First-principles data

When AgTaZr (space group P4/nmm, No. 129) is calculated with r2SCAN, the cell volume is 115.2 Å³, the number of formula units Z is 2 and the volume per atom is 19.19 Å³.

When O$_{3}$Ta$_{2}$ (space group R$\bar{3}$, No. 148) is calculated with HSE06, the unit-cell volume (hexagonal axes) is 814.2 Å³ and the number of formula units Z is 12.

We ran PET-OMAD-S (machine-learned potential) on GeNiV (space group P$\bar{6}$m2, No. 187) and found that its volume of the unit cell is 37.45 Å³ and its number of formula units Z is 1.

When Co$_{4}$Ge$_{4}$LuSr (space group Cmmm, No. 65) is calculated with PBEsol, the volume of the unit cell (20 atoms) is 313.6 Å³ and the volume per atom is 15.68 Å³.

When GeInSb (space group R$\bar{3}$m, No. 166) is calculated with SG4, the cell volume V (hexagonal axes, Z = 6) is 547.7 Å³ and the volume per atom is 30.43 Å³.

We ran r2SCAN on NbPd$_{2}$Pt$_{9}$ (space group P4/mmm, No. 123) and found that its unit-cell volume (12 atoms) is 184.1 Å³.

We ran EAM (force field) on Fe$_{4}$Ni (space group Fmmm, No. 69) and found that its unit cell volume (20 atoms) is 233.6 Å³.

When InNa$_{2}$S$_{4}$Sc (space group R$\bar{3}$m, No. 166) is calculated with r2SCAN+rVV10, the unit cell volume (hexagonal axes, Z = 3) is 485.8 Å³.

We ran LDA on SrLiSb (space group P63/mmc) and found that its cell volume is 156.6 Å³ and its number of formula units Z is 2.

When NH4FeBr3 (space group P1) is calculated with r2SCAN+rVV10, the volume of the unit cell (18 atoms) is 288.9 Å³ and the volume per atom is 16.05 Å³.

When ZrAs$_{2}$O$_{7}$ (zirconium pyroarsenate) (space group P2$_{1}$/c, No. 14) is calculated with r2SCAN, the unit-cell volume (40 atoms) is 638.0 Å³.

We ran r2SCAN+rVV10 on Y5SnTe5 (space group C2/m) and found that its conventional cell volume is 695.0 Å³, its number of formula units Z is 2 and its volume per atom is 31.59 Å³.